cubic yttrium bismuth oxide Y2Bi2O7 (Fd-3m, No. 227)
functional: r²SCAN
volume of the unit cell (Z = 8): 1267 Å³

trigonal niobium bismuth chloride NbBiCl (P3m1, No. 156)
functional: PBE+D3(BJ)
unit cell volume: 68.01 Å³
number of atoms in the cell: 3
volume per atom: 22.67 Å³

tetragonal silver copper aluminum selenide AgCuAl2Se4 (I-42m, No. 121)
functional: PET-MAD-S 1.6+D3(BJ) (machine-learned potential)
unit cell volume (Z = 2): 362.0 Å³
volume per atom: 22.63 Å³

tetragonal strontium magnesium iridium germanide SrMgIrGe2 (I-4m2, No. 119)
functional: r²SCAN
conventional cell volume (Z = 2): 201.9 Å³

orthorhombic Rb2LiCuMg2Te4 (C222, No. 21)
functional: r²SCAN+rVV10
cell volume V: 607.8 Å³
number of formula units Z: 2

monoclinic sodium mercury scandium oxide NaHg2ScO4 (C2/m, No. 12)
functional: r²SCAN
volume of the conventional unit cell (Z = 2): 236.0 Å³

orthorhombic Cu2ZnGeSTe3 (Amm2, No. 38)
functional: PET-MAD-S 1.6 (machine-learned potential)
unit-cell volume (Z = 4): 799.9 Å³

tetragonal cesium thallium silver fluoride CsTlAgF6 (I-4m2, No. 119)
functional: r²SCAN
volume of the conventional unit cell: 348.5 Å³
number of formula units Z: 2